Simulation summary

Within DFT (r2SCAN), La5NiZn4 (P4/mmm) is found to have a La–Ni nearest-neighbor distance of 3.10 Å and a La–Zn nearest-neighbor distance of 3.23 Å.

the (100) Bi12SnO20 surface (I23) (top layer 2 O, then 2 O and 4 Bi, from the bulk band edges) was studied in DFT (r2SCAN), where its E_vac − E_VBM equals 4.82 eV.

diamond(111) contacted by MgAg was studied in r²SCAN with HSE06 band edges (remark: this method failed its lab check), where its Φ_Bn equals 4.30 eV and its Φ_Bp equals 1.00 eV.

Within DFT (r2SCAN), Ca2InAlO5 (Cmc21) is found to have a maximum longitudinal piezoelectric modulus e of 0.98 C/m², a maximum d_33 over all directions of 15.2 pC/N, a highest piezoelectric d constant for shear deformation of 15.4 pC/N, a magnitude of the hydrostatic piezoelectric coefficient d_h of 10.8 pC/N, a maximum longitudinal piezoelectric voltage coefficient of 110 mV m/N and a largest squared electromechanical coupling coefficient for thickness vibration of 6.9 %.